Computed values

[GGA-PBE] gamma-magnesium hydride: unit-cell volume = 120.1 Å³, number of formula units Z = 4
[GGA-PBEsol] HoNi₂Ge₂ in No. 139 (remark: not the ground state): volume of the unit cell (Z = 2) = 156.8 Å³, volume per atom = 15.69 Å³
[GGA-PBEsol] BaMgS₂ in No. 166: unit cell volume (hexagonal axes) = 289.2 Å³, number of atoms in the cell = 12, volume per atom = 24.10 Å³
[HSE06 hybrid DFT] HfNb₂Ru₃N₆ in No. 149: unit cell volume = 123.0 Å³, number of formula units Z = 1
[GGA-PBEsol] Ta5W3 in P4/mmm: cell volume V = 134.4 Å³, number of formula units Z = 1
[optB88-vdW] TaSnSe₄ in No. 10: conventional cell volume (Z = 1) = 156.6 Å³
[GGA-PBEsol] RuIr₂NiSi₈ in No. 65: unit-cell volume = 349.8 Å³, number of formula units Z = 2
[GGA-PBE] vacancy-ordered double perovskite rubidium hexachlorozirconate: cell volume (36 atoms) = 1147 Å³
[GGA-PBEsol] ScZr₂MgN in No. 123: unit-cell volume = 89.29 Å³, number of atoms in the cell = 5
[MACE-MPA-0 (machine-learned potential)] Mo₂CoNiSi₂ in No. 166 (remark: doubtful: it relaxed to a cell whose proportions differ from the given one's by over 8%): unit-cell volume (hexagonal axes) = 257.6 Å³, number of atoms in the cell = 18, volume per atom = 14.31 Å³
[PET-OMAD-S (machine-learned potential)] Na₇LiO₄ in No. 215: volume of the unit cell (12 atoms) = 161.7 Å³
[GFN1-xTB (tight binding)] Sn₅Si₇ in No. 156: unit-cell volume = 313.2 Å³, number of formula units Z = 1